DFT results

We ran PBEsol+DMFT on Ru2CoPt4Cu (P4/mmm) and found that its γel is 82.64 mJ/(mol K²).
We ran PBEsol+DMFT on nickel (Ni) (Pm-3n) and found that its γel is 21.61 mJ/(mol K²). Experimentally, Ni (Fm-3m) has a Sommerfeld coefficient of 7.02 mJ/(mol K²) (low-temperature specific heat).
We ran PBEsol+DMFT on LaRuRhSiP (C2) and found that its γel is 5.470 mJ/(mol K²).
When Sc3Ti3W2Zn4 (I4/mmm) is calculated with PBEsol+DMFT, the γel is 36.41 mJ/(mol K²).
When CoPtSe4 (P2/c) is calculated with PBEsol+DMFT, the γel is 4.032 mJ/(mol K²).
We ran PBEsol+DMFT on Zr3NiN (Cmcm) and found that its γel is 6.245 mJ/(mol K²).
When ordered CuS0.5Te0.5 (P-4m2) (ε_biax = +2.4% in the (100) plane) is calculated with PBEsol+DMFT, the γel is 2.720 mJ/(mol K²).
When Ir2RhCo4Ni (P4/mmm) is calculated with PBEsol+DMFT, the γel is 49.704 mJ/(mol K²).
When NbNi8 (I4/mmm) is calculated with PBEsol+DMFT, the γel is 44.343 mJ/(mol K²).
When TaPd7 (Fm-3m) is calculated with PBEsol+DMFT, the γel is 9.448 mJ/(mol K²).
When SrCr2C2 (I4/mmm) (ε_biax = +1% in the (001) plane) is calculated with PBEsol+DMFT, the γel is 21.450 mJ/(mol K²).
We ran PBEsol+DMFT on ordered Hf0.75Ti0.25Fe2 (R3m) (ε_biax = +1.5% in the (10-10) plane) and found that its γel is 27.570 mJ/(mol K²).
We ran PBEsol+DMFT on Pd3Al (P63/mmc) and found that its γel is 2.796 mJ/(mol K²).
When ScMnAl (Imma) is calculated with PBEsol+DMFT, the γel is 18.003 mJ/(mol K²).
We ran PBEsol+DMFT on TiBrI2 (Ama2) (+1% uniaxial strain along [010]) and found that its γel is 52.56 mJ/(mol K²).
We ran PBEsol+DMFT on Co6BSn2 (Fm-3m) and found that its γel is 36.558 mJ/(mol K²).
We ran PBEsol+DMFT on W2CrRuN4 (P3m1) and found that its γel is 17.040 mJ/(mol K²).
When TiW2 (I4/mmm) is calculated with PBEsol+DMFT, the γel is 7.401 mJ/(mol K²).
When Nb3Sb (Pm-3n) is calculated with PBEsol+DMFT, the γel is 4.148 mJ/(mol K²). In the lab, it shows a Sommerfeld coefficient of 4.4 mJ/(mol K²) (A15, heat capacity).
When Ni5Al7 (Amm2) is calculated with PBEsol+DMFT, the γel is 14.27 mJ/(mol K²).
When the (110) facet of HfZrMoIr (F-43m) (6.9 Å thin film) is calculated with PBEsol+DMFT, the γel is 13.608 mJ/(mol K²).
When ZnV2S6 (C2/m) is calculated with PBEsol+DMFT, the γel is 13.545 mJ/(mol K²).
We ran PBEsol+DMFT on Pd2Pt2Al (I4/mmm) and found that its γel is 11.830 mJ/(mol K²).
We ran PBEsol+DMFT on Ti3Zn2Ga (P-3m1) (lattice parameters set to Sc3Zn2Ga values) and found that its γel is 23.568 mJ/(mol K²).
When Mn2N (P63/mmc) (at 2 GPa) is calculated with PBEsol+DMFT, the γel is 9.459 mJ/(mol K²).
When titanium monoxide (TiO) (P-62m) (ε_biax = -0.75% in the (0001) plane) is calculated with PBEsol+DMFT, the γel is 0.470 mJ/(mol K²).
We ran PBEsol+DMFT on V3Zn2 (I4/mmm) (uniaxially strained by +1.5% along [110]) and found that its γel is 12.390 mJ/(mol K²).
We ran PBEsol+DMFT on Cu3NiTe4 (P-43m) and found that its γel is 12.608 mJ/(mol K²).
When Pd2Se3 (R-3m) is calculated with PBEsol+DMFT, the γel is 6.770 mJ/(mol K²).
We ran PBEsol+DMFT on Ca2Ni4AgSb3 (P-4m2) and found that its γel is 18.68 mJ/(mol K²).
We ran PBEsol+DMFT on Zr6NiGa2 (P-62m) and found that its γel is 24.615 mJ/(mol K²).
When Ta6Co5Cu (Immm) is calculated with PBEsol+DMFT, the γel is 72.88 mJ/(mol K²).